First-principles data

According to r²SCAN, La3ZnAl2 [P4/mmm, no. 123] has a ΔEf of -0.36 eV atom⁻¹.

At the r²SCAN level, TiPtZn [P-3m1, no. 164] shows a ΔEf of -0.78 eV atom⁻¹.

According to r²SCAN, Na2CdGe2S6 [Cc] has a ΔEf of -0.82 eV atom⁻¹.

At the r²SCAN+U level, CaYMn2O6 [Pmn21, no. 31] shows a ΔEf of -2.81 eV atom⁻¹.

According to LAK, CaC2-type LuC2 [I4/mmm] has a ΔEf of -0.18 eV atom⁻¹. In the lab, it shows a formation enthalpy of -117 kJ/mol (298 K).

According to PET-OMAD-S (machine-learned potential), InSiCN [P3m1] has a ΔEf of -0.10 eV atom⁻¹.

At the r²SCAN level, LaZr3 [Pmm2] shows a ΔEf of 0.16 eV atom⁻¹.

According to r²SCAN, NaRh3O6 [Cmcm, no. 63] has a ΔEf of -1.05 eV atom⁻¹.

At the r²SCAN level, Cd4O3F [Pmn21] shows a ΔEf of -1.29 eV atom⁻¹.

According to rev-vdW-DF2, CuTa4Te4 [Pbam, no. 55] has a ΔEf of -0.20 eV atom⁻¹.

According to r²SCAN, Ni7Au [Fm-3m] has a ΔEf of 0.10 eV atom⁻¹.

According to r²SCAN, La2Fe2Ga [Immm, no. 71] has a ΔEf of -0.08 eV atom⁻¹.